First-principles data

| Compound | Symmetry | Case | Method | Result |
|---|---|---|---|---|
| InAl₄Sb₅ (indium aluminum antimonide) | Imm2 | +1.5% biaxial strain in the (001) plane | GGA-PBEsol | energy relative to the unstrained cell 3.108 meV/atom; mean in-plane stress, positive in tension 1.083 GPa |
| Ba₂SrCaO₄ (barium strontium calcium oxide) | P2/m | +5.4% shear strain between [100] and [010] | MACE-MPA-0+D3(BJ) (machine-learned potential) | energy relative to the unstrained cell 7.687 meV/atom; shear stress 2.490 GPa |